{"formula": "YMgNi2Ge2", "sg": "P-3m1", "case": "(10-12) surface", "xc": "PET-MAD", "adsorption energy of whole NH3 by a learned potential, which relaxed the structures [eV]": -1.06}